compound  space group  system  method  remark  result  measured
cubic NbCrMnAl  F-43m  -  DFT (r2SCAN)  -  energy above the hull (EAH) 37 meV per atom; E_coh 4.37 eV atom⁻¹; electronic density of states at the Fermi level N(EF) 0.02 per eV per atom; bare electronic specific heat coefficient γ 0.24 mJ/(mol K²); D_calc 6.77 g/cm3  -
orthorhombic SrPtSn  Pnma  -  r2SCAN+rVV10, harmonic  -  highest phonon frequency from r2SCAN with van der Waals corrections 175 cm^-1; vibrational entropy at 298 K (dispersion-corrected r2SCAN) 129.9 J/(mol K); r2SCAN+vdW most imaginary phonon frequency (negative, or 0 if there are no imaginary modes) 0 cm^-1; single-axis r.m.s. atomic displacement √⟨u²⟩ of Pt at T = 0 K (r2SCAN with van der Waals correction) 0.03475 Å; mean force constant of Pt (r2SCAN) 85 N/m; RMS displacement of Pt along one axis at 298 K (r2SCAN) 0.093 Å  -
ScHfAu4  C2/m  -  DFT (r2SCAN)  -  energy above the hull (EAH) 0.0 meV per atom; E_coh 4.78 eV atom⁻¹; electronic density of states at the Fermi level N(EF) 0.18 per eV per atom; bare electronic specific heat coefficient γ 2.52 mJ/(mol K²); D_calc 15.29 g/cm3; formation energy per atom including spin-orbit coupling -0.797 eV atom⁻¹  -
orthorhombic RbCuO2  Cmcm  -  DFT (r2SCAN)  -  constant-volume heat capacity at 50 K 26.0 J/(mol K); constant-volume heat capacity at 100 K 46.0 J/(mol K); constant-volume heat capacity at 200 K 67.2 J/(mol K); constant-volume heat capacity at 298 K 79.6 J/(mol K); constant-volume heat capacity at 600 K 93.6 J/(mol K); constant-volume heat capacity at 1000 K 97.2 J/(mol K)  -
rhombohedral AgIn12Bi6  R-3  -  r2SCAN+rVV10  -  energy above the hull (EAH) 89 meV per atom; E_coh 2.59 eV atom⁻¹; electronic density of states at the Fermi level N(EF) 0.44 per eV per atom; bare electronic specific heat coefficient γ 19.6 mJ/(mol K²); D_calc 8.26 g/cm3; formation energy per atom including spin-orbit coupling 0.051 eV atom⁻¹  -
TaIrSn  P42/mmc  -  r2SCAN, harmonic, at constant volume  -  constant-volume heat capacity at 298 K (r2SCAN, harmonic approximation) 71.4 J/(mol K)  -
ScCo4Sb2  P42/mnm  (100) surface, 3.6 Å film  PBEsol+DMFT  -  electronic heat capacity coefficient 254.73 mJ/(mol K²)  -
monoclinic FeNi2  C2/m  -  DFT (r2SCAN)  -  energy above the hull (EAH) 23 meV per atom; E_coh 4.76 eV atom⁻¹; electronic density of states at the Fermi level N(EF) 0.63 per eV per atom; bare electronic specific heat coefficient γ 4.44 mJ/(mol K²); D_calc 8.71 g/cm3  FeNi2 (awaruite, Pm-3m): density 8.1 g/cm³ (natural mineral, specific gravity, minor Co, S and SiO2)
orthorhombic Zn3CrN4  Pmn2_1  -  DFT (r2SCAN)  -  constant-volume heat capacity at 50 K 23.2 J/(mol K); constant-volume heat capacity at 100 K 62.4 J/(mol K); constant-volume heat capacity at 200 K 115.2 J/(mol K); constant-volume heat capacity at 298 K 146.4 J/(mol K); constant-volume heat capacity at 600 K 182.4 J/(mol K); constant-volume heat capacity at 1000 K 192.8 J/(mol K)  -
tetragonal Ti3Zn2Ga  P4/mmm  -  DFT (r2SCAN)  -  energy above the hull (EAH) 32 meV per atom; E_coh 3.65 eV atom⁻¹; electronic density of states at the Fermi level N(EF) 0.41 per eV per atom; bare electronic specific heat coefficient γ 5.82 mJ/(mol K²); D_calc 6.18 g/cm3  -
In4AlP5  I-4m2  -  PET-OMAD-S (machine-learned potential)  -  lowest Γ-point phonon frequency excluding acoustic modes (imaginary reported as negative) 54.16 cm^-1; direction-averaged CLTE at room temperature 4.720 10⁻⁶/K; Grüneisen parameter at room temperature 0.634; CP(T = 300 K) 223.5 J/(mol K); entropy at 298.15 K 309.4 J/(mol K)  -
monoclinic Y4RhInGe4  C2/m  -  DFT (r2SCAN)  -  energy above the hull (EAH) 0.0 meV per atom; E_coh 4.93 eV atom⁻¹; electronic density of states at the Fermi level N(EF) 0.30 per eV per atom; bare electronic specific heat coefficient γ 7.0 mJ/(mol K²); D_calc 6.68 g/cm3  -
cubic RbEu3F10  Fm-3m  -  DFT (r2SCAN)  -  50 K vibrational entropy 39 J/(mol K); 100 K vibrational entropy 123 J/(mol K); 200 K vibrational entropy 281 J/(mol K); 298 K vibrational entropy 400 J/(mol K); 600 K vibrational entropy 630 J/(mol K); 1000 K vibrational entropy 805 J/(mol K)  -
amorphous Zn79In13Sn8 oxide  -  -  r2SCAN+rVV10  a learned potential made the glass  lattice vibrational entropy at room temperature 2.78 k_B per atom; zero-point energy 58.4 meV per atom  -
tetragonal Ta5W4Mo  P4/mmm  -  PBEsol+DMFT  -  electronic heat capacity coefficient 18.47 mJ/(mol K²)  -
tetragonal HfCrN  P4/nmm  -1% uniaxial strain parallel to [001]  PBEsol+DMFT  -  electronic heat capacity coefficient 5.676 mJ/(mol K²)  -
orthorhombic Cu2Au3  Immm  -  DFT (r2SCAN)  -  energy above the hull (EAH) 6 meV per atom; E_coh 3.66 eV atom⁻¹; electronic density of states at the Fermi level N(EF) 0.27 per eV per atom; bare electronic specific heat coefficient γ 3.25 mJ/(mol K²); D_calc 15.71 g/cm3; formation energy per atom including spin-orbit coupling -0.052 eV atom⁻¹  -
amorphous Al53Y47 oxynitride with 35% N  -  -  r2SCAN+rVV10  a learned potential made the glass  lattice vibrational entropy at room temperature 2.08 k_B per atom; zero-point energy 76.3 meV per atom  -
3R-LaCuO2  -  -  r2SCAN, harmonic, at constant volume  -  constant-volume heat capacity at 298 K (r2SCAN, harmonic approximation) 84.0 J/(mol K)  -
monoclinic Sr2PdPt  P2_1/m  -  DFT (r2SCAN)  -  energy above the hull (EAH) 7 meV per atom; E_coh 4.09 eV atom⁻¹; electronic density of states at the Fermi level N(EF) 0.18 per eV per atom; bare electronic specific heat coefficient γ 1.68 mJ/(mol K²); D_calc 7.42 g/cm3; formation energy per atom including spin-orbit coupling -0.714 eV atom⁻¹  -
NiAs-type RhTe  -  -  DFT (r2SCAN)  -  energy above the hull (EAH) 54 meV per atom; E_coh 4.20 eV atom⁻¹; electronic density of states at the Fermi level N(EF) 0.58 per eV per atom; bare electronic specific heat coefficient γ 2.74 mJ/(mol K²); D_calc 9.58 g/cm3; formation energy per atom including spin-orbit coupling -0.331 eV atom⁻¹  -
orthorhombic AgZn3  Pmmn  -  DFT (r2SCAN)  -  energy above the hull (EAH) 1 meV per atom; E_coh 1.86 eV atom⁻¹; electronic density of states at the Fermi level N(EF) 0.21 per eV per atom; bare electronic specific heat coefficient γ 2.00 mJ/(mol K²); D_calc 8.54 g/cm3  -
hexagonal BaCo2Si  P6_3/mmc  (0001) in-plane biaxial strain of -3.6%  PBEsol+DMFT  -  electronic heat capacity coefficient 16.056 mJ/(mol K²)  -
tetragonal Ca2Rh4InSn3  P-4m2  -  DFT (r2SCAN)  -  energy above the hull (EAH) 10 meV per atom; E_coh 4.46 eV atom⁻¹; electronic density of states at the Fermi level N(EF) 0.47 per eV per atom; bare electronic specific heat coefficient γ 11.0 mJ/(mol K²); D_calc 7.51 g/cm3; formation energy per atom including spin-orbit coupling -0.645 eV atom⁻¹  -
Pd4GaBi  Pmna  -  DFT (r2SCAN)  -  energy above the hull (EAH) 96 meV per atom; E_coh 3.95 eV atom⁻¹; electronic density of states at the Fermi level N(EF) 0.38 per eV per atom; bare electronic specific heat coefficient γ 5.40 mJ/(mol K²); D_calc 11.29 g/cm3; formation energy per atom including spin-orbit coupling -0.328 eV atom⁻¹  -
Ba6AuP2  C2/m  -  r2SCAN+rVV10  -  energy above the hull (EAH) 47 meV per atom; E_coh 3.53 eV atom⁻¹; electronic density of states at the Fermi level N(EF) 0.45 per eV per atom; bare electronic specific heat coefficient γ 9.45 mJ/(mol K²); D_calc 4.15 g/cm3; formation energy per atom including spin-orbit coupling -0.834 eV atom⁻¹  -
Ti8NiIrCo2  I4/mmm  -  PBEsol+DMFT  -  electronic heat capacity coefficient 28.90 mJ/(mol K²)  -
WIr2Co  Ama2  -  PBEsol+DMFT  -  electronic heat capacity coefficient 9.580 mJ/(mol K²)  -
orthorhombic Mg4In3Sn  Pmma  -  DFT (r2SCAN)  -  energy above the hull (EAH) 61 meV per atom; E_coh 2.27 eV atom⁻¹; electronic density of states at the Fermi level N(EF) 0.40 per eV per atom; bare electronic specific heat coefficient γ 7.60 mJ/(mol K²); D_calc 5.06 g/cm3; formation energy per atom including spin-orbit coupling -0.111 eV atom⁻¹  -
monoclinic Cu2As2SeS  Pc  same cell size and shape as Au2As2SeS  PBEsol+DMFT  -  electronic heat capacity coefficient 1.206 mJ/(mol K²)  -
monoclinic Ti4AsSe5  C2/m  -  DFT (r2SCAN)  -  energy above the hull (EAH) 72 meV per atom; E_coh 4.64 eV atom⁻¹; electronic density of states at the Fermi level N(EF) 0.56 per eV per atom; bare electronic specific heat coefficient γ 13.2 mJ/(mol K²); D_calc 5.37 g/cm3  -
zinc blende CdSe  -  -  PET-OMAD-S (machine-learned potential)  -  direction-averaged CLTE at room temperature 3.205 10⁻⁶/K; Grüneisen parameter at room temperature 0.347; CP(T = 300 K) 48.20 J/(mol K); entropy at 298.15 K 86.52 J/(mol K)  CdSe (P63mc): linear thermal expansion coefficient 3.8 10⁻⁶/K (300 K); CdSe (hexagonal, P63mc): standard entropy 83.3 J/(mol K) (298 K); CdSe (wurtzite, P63mc): heat capacity 49.4 J/(mol K) (300 K)